We ran DFT (r2SCAN) on double perovskite BiSmSr2O6 and found that its first-neighbor distance r(Bi–O) is 2.10 angstrom, its first-neighbor distance r(Sm–O) is 2.30 angstrom and its first-neighbor distance r(Sr–O) is 2.51 angstrom.
When Au6ScY (C2/m) is calculated with DFT (r2SCAN), the first-neighbor distance r(Sc–Au) is 2.86 angstrom, the Au–Au nearest-neighbor distance is 2.90 angstrom and the first-neighbor distance r(Y–Au) is 2.98 angstrom.
When HgZnCoF6 (P-31c) is calculated with r²SCAN+U, the first-neighbor distance r(Zn–F) is 2.03 angstrom, the first-neighbor distance r(Co–F) is 2.04 angstrom and the first-neighbor distance r(Hg–F) is 2.32 angstrom.
When Rb2MnSnBr6 (Fm-3m) is calculated with r²SCAN+U+rVV10, the first-neighbor distance r(Mn–Br) is 2.66 angstrom, the first-neighbor distance r(Sn–Br) is 2.89 angstrom and the first-neighbor distance r(Rb–Br) is 3.92 angstrom.